CaZn2P2 (P-3m1, No. 164) by r2SCANh => unit cell volume (Z = 1) 95.25 Å³, volume per atom 19.05 Å³